{"compound": "aluminum magnesium silicon oxide glass (Mg/(Al+Mg+Si) = 0.15, Si/(Al+Mg+Si) = 0.05)", "method": "r2SCAN+rVV10", "remark": "a learned potential made the glass", "Cahill-Pohl minimum thermal conductivity at 300 K [W/(m K)]": 1.4, "Cahill-Pohl minimum thermal conductivity at high temperature [W/(m K)]": 1.8, "longitudinal speed of sound [km/s]": 7.68, "transverse speed of sound [km/s]": 4.31}
{"compound": "cubic NbRh₃(111)/monoclinic In₂Si₂O₇(110) junction", "method": "r2SCAN+rVV10", "shortest distance across [Å]": 1.99, "interface dipole [eV]": 0.102}